DFT results

Calculations on SrFeAl2 [Cmcm] with PBEsol (remark: not the ground state) yield a volume of the unit cell of 327.8 Å³, a number of formula units Z of 4 and a volume per atom of 20.49 Å³.
With r2SCAN, we obtain for MoWNbTa [#216] a unit cell volume of 267.8 Å³ and a number of formula units Z of 4.
With LDA, we obtain for SiC [#187] a volume of the unit cell (4 atoms) of 42.52 Å³.
With HISS, we obtain for TaNb3Mo4 [Pmmm] a volume of the conventional unit cell (8 atoms) of 131.1 Å³ and a volume per atom of 16.39 Å³.
Calculations on Cd3SSe2 [#8] with Stillinger-Weber (force field) yield a unit cell volume of 640.9 Å³, a number of formula units Z of 4 and a volume per atom of 26.71 Å³.
Calculations on Ir3Mg [#44] with PET-OMat-S (machine-learned potential) yield a unit cell volume (Z = 2) of 117.7 Å³.
With r²SCAN+rVV10, we obtain for TlFeS2 [I-4m2] a unit cell volume (Z = 2) of 177.4 Å³.
With r2SCAN, we obtain for VHfLa2N5 [#36] a volume of the conventional unit cell of 516.6 Å³ and a number of atoms in the cell of 36.
With PBEsol, we obtain for In3AlSb4 [Fmm2] a unit cell volume of 1062 Å³ and a number of atoms in the cell of 32.
Calculations on CrCuAgF6 [#15] with r²SCAN+U yield a volume of the conventional unit cell of 490.7 Å³ and a number of formula units Z of 4.
With r2SCAN, we obtain for CrZrSi2 [#55] a conventional cell volume of 726.7 Å³ and a number of formula units Z of 12.
With rigid-ion Morse (force field), we obtain for ZrO2 [P42/nmc] (remark: doubtful) a cell volume of 66.04 Å³ and a number of atoms in the cell of 6.
Calculations on MnFeO5As [#15] with r2SCAN yield a cell volume (32 atoms) of 390.4 Å³ and a volume per atom of 12.20 Å³.
With PBEsol, we obtain for KBr [Pm-3m] a cell volume V of 61.03 Å³ and a number of formula units Z of 1.
Calculations on Zn2MgSrF8 [#65] with HSE06 yield a unit cell volume of 317.5 Å³ and a number of formula units Z of 2.
With PBE, we obtain for bcc Ta a unit cell volume of 36.68 Å³ and a number of atoms in the cell of 2.
Calculations on Na3SbSeS3 [#160] with PBE yield a unit cell volume (hexagonal axes) of 595.5 Å³, a number of atoms in the cell of 24 and a volume per atom of 24.81 Å³.
Calculations on CdLaO [#129] with r2SCAN yield a conventional cell volume (6 atoms) of 140.7 Å³.
Calculations on C2H6N10S2 [#2] with r²SCAN+D3(BJ) yield a unit cell volume (Z = 1) of 208.5 Å³.
Calculations on NbTaAsP [#8] with PET-OMAD-S (machine-learned potential) yield a unit cell volume of 391.9 Å³ and a number of atoms in the cell of 24.
With LDA, we obtain for Cu3Al2Ge [#166] a cell volume V (hexagonal axes) of 241.1 Å³, a number of atoms in the cell of 18 and a volume per atom of 13.39 Å³.
Calculations on Pb2SnTaO6 [P4/mmm] with SevenNet-0 (machine-learned potential) yield a conventional cell volume (Z = 1) of 139.9 Å³ and a volume per atom of 13.99 Å³.
Calculations on Sr10TeSSe8 [#65] with r2SCAN yield a cell volume V of 1253 Å³ and a number of atoms in the cell of 40.
Calculations on Mg5ZnO6 [R32] with r2SCAN yield a volume of the unit cell (hexagonal axes, Z = 3) of 396.2 Å³.
Calculations on scotlandite (PbSO3) with r²SCAN+rVV10 yield a volume of the unit cell of 144.2 Å³ and a number of atoms in the cell of 10.
With optB86b-vdW, we obtain for griceite (LiF) a volume of the unit cell of 65.44 Å³ and a number of atoms in the cell of 8.
Calculations on Ta2Se [#12] with r2SCAN yield a volume of the conventional unit cell of 443.8 Å³ and a number of atoms in the cell of 24.
With r²SCAN+D3(BJ), we obtain for Al2Se2Te [R-3m] a cell volume V (hexagonal axes, Z = 3) of 347.6 Å³.
Calculations on Sn2Au2Mg2Sr [#166] with r2SCAN yield a unit cell volume (hexagonal axes, Z = 3) of 501.5 Å³.
Calculations on ScAlGe [Cmcm] with r2SCAN yield a unit cell volume of 214.4 Å³ and a number of formula units Z of 4.
With r2SCAN, we obtain for OsTl2O5 [#14] a unit-cell volume of 574.4 Å³ and a number of atoms in the cell of 32.
Calculations on Sc3HfPd4 [R-3m] with r2SCAN yield a cell volume V (hexagonal axes) of 433.1 Å³ and a number of formula units Z of 3.